formula & space group & functional & field gradient Vzz (Ca) [×10²¹ V/m²] & field gradient's asymmetry (Ca) & quadrupole coupling size (Ca) [MHz] & highest NQR line (Ca) [MHz] & field gradient Vzz (In) [×10²¹ V/m²] & field gradient's asymmetry (In) \\
\hline
CaIr4In2Sn4 & I-42m & r²SCAN & 3.28 & 0.00 & 3.24 & 0.694 & -24.5 & 0.63 \\